Calculated properties

Q: What does r²SCAN give for the Y-Au-Ga compound Y3Au4Ga4 in Immm, #71?
A: The formation enthalpy is -0.77 eV atom⁻¹.

Q: What does PET-OMat-S (machine-learned potential) give for the Ta-W-Mo compound TaW3Mo4 in Pmmm, #47?
A: The V/N is 16.2 Å^3/atom.

Q: What does PBEsol+DMFT give for Ni4Si in I4/m?
A: The largest local d moment surviving at long times in the paramagnet is 0.120 μ_B, the largest unscreened (instantaneous) d-shell local moment is 0.998 μ_B and the m*/m_band is 1.521.

Q: What does HSE06 give for Si on As's site next to interstitial H in cubic BAs in F-43m?
A: The E_bind ((Si_As-H_i)^{0} formed from Si_As^{-} + H_i^{+}, isolated defects minus complex) is 1.67 eV and the E_bind ((Si_As-H_i)^{2-} formed from Si_As^{-} + H_i^{-}, isolated defects minus complex) is -0.34 eV.

Task: estimate the r²SCAN result for LaCu2Al in P63/mmc.
Answer: V/N 19.9 Å^3/atom

Q: What does r²SCAN give for Mg2Ru5SnSi2 (magnesium ruthenium tin silicide) in P4/mbm, #127?
A: The EFG tensor eigenvalue Vzz for Mg is 0.74 ×10²¹ V/m², the (Vxx − Vyy)/Vzz at the Mg site is 0.94, the Mg NQCC (absolute value) is 3.58 MHz, the highest nuclear quadrupole resonance frequency of magnesium is 0.957 MHz, the EFG tensor eigenvalue Vzz for Sn is 9.66 ×10²¹ V/m² and the (Vxx − Vyy)/Vzz at the Sn site is 0.00.

Task: estimate the r²SCAN result for the Ir-Hf-Sn compound Ir2HfSn in P6_3/mmc, #194.
Answer: EFG tensor eigenvalue Vzz for Hf -6.16 ×10²¹ V/m², (Vxx − Vyy)/Vzz at the Hf site 0.00, Hf NQCC (absolute value) 502 MHz, highest nuclear quadrupole resonance frequency of hafnium 108 MHz, EFG tensor eigenvalue Vzz for Sn 16.1 ×10²¹ V/m² and (Vxx − Vyy)/Vzz at the Sn site 0.00

Q: What does r2SCAN+U+rVV10 give for Rb3LiCu2Br8 (rubidium lithium copper bromide) in C2/m, #12?
A: The rubidium 4p occupation number per atom is 6.0, the Rb 4p-band center vs. VBM (occupied states) is -9.51 eV, the copper 3d occupation number per atom is 9.5, the Cu 3d-band center vs. VBM (occupied states) is -3.25 eV, the bromine 4p occupation number per atom is 5.6 and the Br 4p-band center vs. VBM (occupied states) is -1.57 eV.

Task: estimate the rVV10 result for an ultrathin sheet of InAlTe3 (indium aluminum telluride) in R3m, #160 (thickness 1 layer).
Answer: formation enthalpy -0.18 eV atom⁻¹

Q: What does r2SCAN+rVV10 give for La3AlVSe7 (lanthanum aluminum vanadium selenide) in P6_3, #173?
A: The one-dimensional rms displacement of La atoms at 298 K is 0.099 Å, the one-dimensional rms displacement of Al atoms at 298 K is 0.098 Å, the one-dimensional rms displacement of V atoms at 298 K is 0.090 Å and the one-dimensional rms displacement of Se atoms at 298 K is 0.096 Å.

Task: estimate the r2SCAN with HSE06 band edges result for aluminum substituting for zinc (Al_Zn) in inverse spinel dizinc stannate in Imma, #74 (direct coordinates 0.25 0.25 0.25, Wyckoff symbol 4c) (remark: further charges may be stable).
Answer: (0/+) donor level above the valence band 2.79 eV and (0/+) donor level below the conduction band 0.03 eV

Task: estimate the HSE06 result for copper(II) sulphide (CuS) in P6_3mc, #186.
Answer: average DOS within approximately ±0.4 eV of the Fermi level 0.633 states/eV per atom